Simulation summary

the RPA on parting layers (on PBEsol's orbitals, with r2SCAN+rVV10's spacing and relaxation) gives AlH3Mo3N8OSi2 [Cm] an exfoliation energy by the RPA of 36.6 meV/Å².